{"compound": "Pt3TeSe5", "space_group": "R3", "method": "HSE06+D3(BJ)", "cell volume (hexagonal axes) [Å³]": 532.4, "number of atoms in the cell": 27}
{"compound": "C3H12GaN", "space_group": "R3m", "method": "HSE06+D3(BJ)", "cell volume (hexagonal axes) [Å³]": 474.5, "number of formula units Z": 3, "volume per atom [Å³]": 9.303}